crystal  symmetry  theory  result
SrCaPt$_2$Zn$_2$  P$\bar{3}$m1  r2SCAN  minimum platinum–zinc bond distance d$_{min}$ 2.52 Å; minimum calcium–zinc bond distance d$_{min}$ 3.10 Å; minimum strontium–platinum bond distance d$_{min}$ 3.32 Å
Cs2TlIn3I6  C2/m  r2SCAN+rVV10  minimum indium–iodine bond distance d$_{min}$ 3.22 Å; minimum thallium–iodine bond distance d$_{min}$ 3.38 Å; minimum cesium–iodine bond distance d$_{min}$ 3.75 Å
C$_6$H$_6$N$_4$O$_3$Pb  P$\bar{1}$  r2SCAN+rVV10  minimum lead–nitrogen bond distance d$_{min}$ 2.46 Å
LaMg$_2$AuSn  I4mm  r2SCAN  minimum magnesium–gold bond distance d$_{min}$ 2.71 Å; minimum gold–tin bond distance d$_{min}$ 2.73 Å; minimum lanthanum–tin bond distance d$_{min}$ 3.38 Å